Computed values

| compound | space group | theory | result |
|---|---|---|---|
| Li8Fe3Pd9 | P4/mmm | r2SCAN | cell volume per atom 13 A^3/atom |
| In2BAs3 | I-4m2 | PBEsol | mean NN distance 2.399 Å; a-axis lattice constant 3.913 Å; cell parameter along the c axis 17.73 Å; mean distance between the indium site and the 4 closest atoms 2.578 Å |